| Crystal | Space group | System | Functional | Remark | Result |
|---|---|---|---|---|---|
| Ag2Ba2AsP | P-6m2, hexagonal | - | r2SCAN and r2SCAN+rVV10 | - | static dielectric constant κ 21.6 |
| WAg2Cu intermetallic | P4/mmm, tetragonal | - | SG4 | - | formation energy 0.41 eV per atom |
| SrCaAu2Al2 intermetallic | P-3m1, trigonal | - | r²SCAN | - | ħω_p (intraband, unscreened) 4.98 eV; minimum unscreened plasma energy over polarizations 2.99 eV; lowest bulk plasmon energy 3.45 eV; energy width of the transparent range above the plasmon 0.00 eV; negative of the ratio of the real to the imaginary part of the permittivity at 633 nm 1.1; percentage of solar radiation absorbed by an opaque slab 33 % |
| PtC10N2H10Cl2 | P-1, triclinic | - | r2SCAN+rVV10 | - | hull distance 236 meV per atom; cohesive energy 4.88 eV per atom; density 2.57 g/cc; ΔE_f with SOC -0.127 eV per atom |
| sodium indium gallium iodide NaIn2GaI4 | P2/m, monoclinic | - | r²SCAN | - | volume per atom 38.6 Å3/atom |
| Rh3Zn8 intermetallic | C2/m, monoclinic | - | r²SCAN | - | bulk modulus B 151 GPa |
| MgCN2 | R-3m, rhombohedral | Ce_Mg center | r2SCAN with HSE06 band edges | - | number of unpaired electrons in the +2 charge state 0.00; number of unpaired electrons in the +1 charge state 1; number of unpaired electrons in the -1 charge state 1; number of unpaired electrons in the -3 charge state 1 |
| vanadium tungsten boride VW2B2 | P4/mbm, tetragonal | - | r²SCAN | - | unscreened plasma frequency 4.73 eV; rms electron group velocity at E_F 4.81 ×10⁵ m/s; product of electrical resistivity ρ and carrier mean free path λ 11.5 ×10⁻¹⁶ Ω m²; ħω_p,min 3.45 eV; maximum plasma frequency 5.26 eV; electrical resistivity times electron mean free path (ρ·λ) for transport along the best axis 9.66 ×10⁻¹⁶ Ω m² |
| Fm-3m LiH(100)/F-43m InSb(100) stack | - | - | r2SCAN+rVV10 with HSE06 band edges | - | hole barrier from LiH into InSb -1.92 eV; electron barrier from InSb into LiH 1.95 eV |
| (100) Al3PAs2 surface | C2, monoclinic | slab thickness = 11.9 Å | optPBE-vdW | doubtful: it includes the strain energy of another functional's geometry | surface energy per unit area 0.95 J/m2 |
| C14H10N6 | P-1, triclinic | - | r2SCAN+rVV10 | - | hull distance 279 meV per atom; cohesive energy 5.23 eV per atom; density 1.49 g/cc |
| FeGeIrO6 | P-31c, trigonal | - | r2SCAN+U | - | electric field gradient V_zz at Fe -0.61 ×10²¹ V/m²; η_Q(Fe) 0.00; electric field gradient V_zz at Ge 1.68 ×10²¹ V/m²; η_Q(Ge) 0.00; abs(C_Q) for Ge 7.97 MHz; maximum germanium nuclear quadrupole resonance (NQR) frequency 1.33 MHz |